Hf2Ba3GeO9 (space group No. 164) by r²SCAN -> unit-cell volume 203.6 Å³, number of atoms in the cell 15
GeS (germanium monosulfide) (space group No. 160) by PET-OMat-S (machine-learned potential) -> unit cell volume (hexagonal axes, 6 atoms) 126.7 Å³, volume per atom 21.12 Å³
YAlF6 (space group Fm-3m) by r²SCAN -> conventional cell volume 501.3 Å³, number of atoms in the cell 32
Co2C (dicobalt carbide) (space group No. 58) by PBEsol -> unit cell volume (Z = 2) 52.69 Å³
Al3Fe3PtRu2Ti3 (space group No. 44) by r²SCAN -> unit cell volume 315.7 Å³, number of atoms in the cell 24, volume per atom 13.15 Å³
Mg3HgS2Se2 (space group No. 1) by PBE -> volume of the conventional unit cell 206.3 Å³, number of atoms in the cell 8, volume per atom 25.79 Å³
Pd3Ni8Fe (space group No. 6) by r²SCAN -> unit cell volume 142.8 Å³, number of formula units Z 1
AuPdLi2 (space group No. 225) by r²SCAN -> unit cell volume 217.3 Å³, number of formula units Z 4, volume per atom 13.58 Å³
MgPd2In4 (space group P4/mmm) by r²SCAN -> cell volume V (7 atoms) 141.7 Å³, volume per atom 20.24 Å³
CuAgZr2 (space group No. 99) by LDA -> cell volume V 70.62 Å³, number of formula units Z 1
AgGaSeTe (space group P4mm) by MACE-MPA-0 (machine-learned potential) -> conventional cell volume 91.00 Å³, number of formula units Z 1
antiperovskite RhFe3N by revTPSS -> cell volume V 55.23 Å³, number of formula units Z 1
PbSn2Si (space group No. 122) by optB88-vdW -> unit cell volume (16 atoms) 544.7 Å³, volume per atom 34.04 Å³
ThAgAsO (space group P4/nmm) by r²SCAN -> unit cell volume (Z = 2) 146.8 Å³
Cd3Hg3Se2Te4 (space group C222) by Stillinger-Weber (force field) -> cell volume 762.9 Å³, number of atoms in the cell 24, volume per atom 31.79 Å³
beta′-AgZn (space group Pm-3m) by PBE -> unit cell volume (Z = 1) 32.64 Å³
Zr3SnO8 (space group P-43m) by LDA -> unit-cell volume (12 atoms) 130.7 Å³, volume per atom 10.90 Å³
TaTiLaNaO6 (space group No. 216) by CHGNet 0.3.0 (machine-learned potential) -> unit cell volume 501.4 Å³, number of formula units Z 4
Al2PtRh (space group No. 123) by SCAN -> cell volume 53.66 Å³, number of atoms in the cell 4
CGe2Si5 (space group No. 121) by r²SCAN -> unit cell volume 282.4 Å³, number of atoms in the cell 16
CsCl-type ruthenium aluminide by PBE -> unit cell volume 27.31 Å³, number of formula units Z 1
TaWNiAl (space group F-43m) by PBEsol -> unit cell volume 234.9 Å³, number of formula units Z 4
Cu2ZrScGeSi (space group No. 107) by r²SCAN -> unit cell volume 191.9 Å³, number of atoms in the cell 12
K2PdO2 (space group Immm) by r²SCAN -> unit cell volume (10 atoms) 160.7 Å³
RbNaCdSe2 (space group I-4m2) by PET-OMat-S (machine-learned potential) -> unit cell volume 306.1 Å³, number of atoms in the cell 10, volume per atom 30.61 Å³
ZnMgGeSe4 (space group No. 82) by r²SCAN -> volume of the unit cell 365.0 Å³, number of atoms in the cell 14
IrCo7 (space group No. 187) by r²SCAN -> unit-cell volume (Z = 1) 89.76 Å³
Zn2Cu4Si2SeS7 (space group No. 6) by PET-OMAD-S (machine-learned potential) -> unit cell volume 286.6 Å³, number of atoms in the cell 16
RaAsF (space group No. 63) by r2SCAN+rVV10 -> conventional cell volume (12 atoms) 303.1 Å³
HgCdSSe (space group R3m) by HSE06 -> conventional cell volume (hexagonal axes) 330.1 Å³, number of formula units Z 3
Zr3Hf3C4 (space group No. 156) by r²SCAN -> cell volume V 154.1 Å³, number of formula units Z 1
MgSnN2 (space group P3m1) by SevenNet-l3i5 (machine-learned potential) -> cell volume V 58.01 Å³, number of formula units Z 1